First-principles data

Task: estimate the DFT-PBEsol result for InAu3Sn (Pmmn).
Answer: cell volume V (10 atoms) 205.6 Å³

Task: estimate the DFT-HSE06 result for monoclinic Ca5P8 (#12).
Answer: unit cell volume 585.1 Å³ and number of atoms in the cell 26

Q: What does MACE-MPA-0 (machine-learned potential) give for MgSnO3 (C2/m)?
A: The unit cell volume is 246.0 Å³ and the number of formula units Z is 4.

Task: estimate the PET-OMat-S (machine-learned potential) result for trigonal Ga6N5P (#156).
Answer: unit cell volume (Z = 1) 156.1 Å³

Q: What does DFT-r2SCAN give for tetragonal Ir2Mo5Nb (#115)?
A: The unit cell volume (Z = 1) is 125.1 Å³ and the volume per atom is 15.64 Å³.

Task: estimate the DFT-PBE result for hexagonal BiGdCa (#194).
Answer: unit-cell volume (6 atoms) 182.5 Å³

Task: estimate the r2SCAN+rVV10 result for hexagonal PbRbCl3 (#173).
Answer: unit cell volume (10 atoms) 368.5 Å³

Q: What does GFN1-xTB (tight binding) give for HfPt8 (C2/m)?
A: The unit-cell volume (Z = 2) is 325.6 Å³.